First-principles data

formula & symmetry & functional & remark & result \\
\hline
MgCoSn$_{4}$ & I4/mcm, #140 & DFT (r2SCAN) & - & partial DOS of Co 3d states at E$_{F}$ per eV and Co atom 0.35; partial DOS of Sn 5s states at E$_{F}$ per eV and Sn atom 0.072; partial DOS of Sn 5p states at E$_{F}$ per eV and Sn atom 0.24 \\
Ca$_{2}$AgSi$_{3}$ & Fmmm, #69 & HSE06+SOC & - & undoped electrical conductivity over relaxation time along the a axis at 300 K 130 ×10¹⁸ per Ω m s; undoped electrical conductivity over relaxation time along the a axis at 600 K 130 ×10¹⁸ per Ω m s; undoped electrical conductivity over relaxation time along the a axis at 900 K 130 ×10¹⁸ per Ω m s; ratio of b-axis electrical conductivity to relaxation time at 300 K without doping 64 ×10¹⁸ per Ω m s; ratio of b-axis electrical conductivity to relaxation time at 600 K without doping 64 ×10¹⁸ per Ω m s; ratio of b-axis electrical conductivity to relaxation time at 900 K without doping 64 ×10¹⁸ per Ω m s \\
Sc3Ag4 & I4/mmm & DFT (r2SCAN) & - & rigidity modulus 40.9 GPa; modulus of elasticity 106 GPa; Poisson's ratio σ 0.30; mass density 6.89 g/cc; inverse volume compressibility 87.7 GPa; universal anisotropy index (5G_V/G$_{R}$ + K$_{V}$/K$_{R}$ − 6) 1.4 \\
a-Al$_{2}$O$_{3}$-SiO$_{2}$-Y$_{2}$O$_{3}$ (molar ratio 34.5:56.1:9.4) & - & hybrid DFT (HSE06) & a learned potential made the glass & theoretical gap with tail states 5.669 eV \\